Simulation summary

Crystal & Space group & System & Method & Film refractive index at 365 nm & k$_{film}$(365 nm) \\
\hline
orthorhombic W$_{2}$MoReC$_{4}$ & Amm2 & gap: HSE06, wavelength: 365, period: 100, width: 30, height: 150 & PBEsol, with independent particles & 4.02 & 2.53 \\
monoclinic perovskite BiScO$_{3}$ & - & gap: G0W0, wavelength: 365, pitch: 164, height: 292 & r2SCAN with the gap of G₀W₀@r2SCAN, with independent particles & 2.43 & 0.00 \\